Simulation summary

francium vanadium chloride (Fr2VCl5) (space group P4/mmm, tetragonal)
functional: r²SCAN+U+rVV10
CBM effective mass: 27.00 mₑ

Zr4S7Te (space group R3m)
functional: r²SCAN
remark: without LO-TO splitting
maximum zone-center phonon frequency (no LO-TO splitting): 322 1/cm

FeB2 (space group Pnma)
functional: HSEsol
ρ: 6.28 g cm⁻³

magnesium indium niobium oxide (Mg2InNbO6) (space group R3, rhombohedral)
functional: r²SCAN
mh* (Fröhlich model): 2.5 mₑ
Fröhlich effective mass for electrons: 1.4 mₑ